[OFR2] V2PtPdGa2 (P-6m2) (remark: not the ground state; doubtful): unit cell volume (6 atoms) = 84.45 Å³
[MACE-MPA-0 (machine-learned potential)] LaAl2LuO6 (P3m1): unit cell volume = 128.4 Å³, number of formula units Z = 1
[r2SCAN+rVV10] Zn2CaO3 (#44): unit cell volume (12 atoms) = 158.5 Å³
[r2SCAN+rVV10] rock-salt MnO (#225): unit cell volume (Z = 4) = 85.12 Å³
[r2SCAN+rVV10] Ba2MnGa2O6 (R-3m): unit cell volume (hexagonal axes, Z = 3) = 474.6 Å³
[r2SCAN+rVV10] ReNaK2H6 (#225): unit cell volume (Z = 4) = 540.4 Å³
[r2SCAN+D4] BiAgSeS (#10): unit cell volume = 186.3 Å³, number of atoms in the cell = 8
[DFT (LDA)] Pt3NiSc4Sb4 (#215): unit cell volume = 236.8 Å³, number of formula units Z = 1, volume per atom = 19.73 Å³
[BLYP] USi3 (Pm-3m): unit cell volume (4 atoms) = 70.36 Å³
[rev-vdW-DF2] GeBiSbTe4 (#10): unit cell volume (14 atoms) = 446.0 Å³
[BEEF-vdW] PbHg2ZnSe4 (Pm): unit cell volume = 251.6 Å³, number of atoms in the cell = 8, volume per atom = 31.45 Å³
[DFT-PBE] antiperovskite GaCr3N (#221): unit cell volume = 56.02 Å³, number of atoms in the cell = 5